First-principles data

HSE run on triclinic ordered CaC₂N₂Se₀.₅S₁.₅ in P1 finished: unit cell volume (14 atoms) = 255.4 Å³
GGA-PBEsol run on rhombohedral Cu₃NbS₃Se in R3m finished: unit cell volume (hexagonal axes) = 490.1 Å³, number of formula units Z = 3
PBE+D3(BJ) run on tetragonal In₇AlAs₈ in P4̄2m finished: volume of the unit cell = 451.1 Å³, number of formula units Z = 1, volume per atom = 28.19 Å³
r²SCAN run on cubic Mn₃Al₂B in P4₁32 finished: volume of the unit cell (Z = 4) = 289.2 Å³
HSEsol run on RuAl2 in I4/mmm finished: unit-cell volume (Z = 2) = 80.39 Å³
vdW-DF3-opt2 run on tetragonal Li₄Bi₂O in I4/mmm finished: unit-cell volume (14 atoms) = 242.2 Å³
GGA-PBEsol run on Cs5CuBi2 in R-3m finished: volume of the unit cell (hexagonal axes, 24 atoms) = 1069 Å³, volume per atom = 44.54 Å³
LDA run on trigonal Hf₃C₂F in P3̄m1 finished: unit cell volume = 75.49 Å³, number of formula units Z = 1